DFT results

Task: estimate the r²SCAN+U result for CuNiFeF6 (space group P42nm).
Answer: ΔE_hull 29 meV/atom and volumetric mass density 4.70 g/cm3

Q: What does r²SCAN+rVV10 give for AlSAt (space group Pca2_1)?
A: The ΔE_hull is 0.0 meV/atom, the volumetric mass density is 4.66 g/cm3 and the E_form (SOC) is -0.863 eV/atom.

Q: What does r²SCAN+rVV10 give for MnSr2As2 (space group Cmc2_1)?
A: The ΔE_hull is 30 meV/atom, the atomization energy per atom is 3.85 eV/atom and the volumetric mass density is 4.59 g/cm3.

Q: What does DFT-r2SCAN give for AgFr3F6 (space group C2/m)?
A: The ΔE_hull is 0.0 meV/atom, the volumetric mass density is 6.32 g/cm3 and the E_form (SOC) is -2.278 eV/atom.

Task: estimate the r²SCAN+rVV10 result for ZrTl2S3 (space group P2_1/m).
Answer: ΔE_hull 0.0 meV/atom, atomization energy per atom 4.50 eV/atom, volumetric mass density 6.53 g/cm3 and E_form (SOC) -1.131 eV/atom

Task: estimate the r²SCAN+U result for VGa2MgO6 (space group P1).
Answer: ΔE_hull 63 meV/atom and volumetric mass density 5.25 g/cm3

Q: What does r²SCAN+rVV10 give for ScCeRb2S4 (space group P2/m)?
A: The ΔE_hull is 34 meV/atom, the atomization energy per atom is 4.86 eV/atom and the volumetric mass density is 3.75 g/cm3.

Task: estimate the r²SCAN+U result for Li5Mn3Cr2O10 (space group P-1).
Answer: ΔE_hull 42 meV/atom and volumetric mass density 4.31 g/cm3

Task: estimate the r²SCAN+rVV10 result for C12H17N4O6P (space group Pmn2_1).
Answer: ΔE_hull 187 meV/atom, atomization energy per atom 4.77 eV/atom and volumetric mass density 1.61 g/cm3

Task: estimate the DFT-r2SCAN result for Ta2SrBa3O9 (space group P6_3/mmc).
Answer: ΔE_hull 15 meV/atom, atomization energy per atom 6.55 eV/atom, volumetric mass density 6.70 g/cm3 and E_form (SOC) -3.259 eV/atom

Task: estimate the DFT-r2SCAN result for Ruddlesden-Popper Zn2K3F7.
Answer: ΔE_hull 0.0 meV/atom, atomization energy per atom 3.83 eV/atom and volumetric mass density 3.66 g/cm3

Task: estimate the DFT-r2SCAN result for Al4Gd3SmO12 (space group Pm).
Answer: ΔE_hull 1 meV/atom, volumetric mass density 7.37 g/cm3 and M_tot (excl. Sm 4f) 7 μB per formula unit